First-principles data

Compound; Method; Shear modulus μ [GPa]
tetragonal TiRh; r2SCAN; 52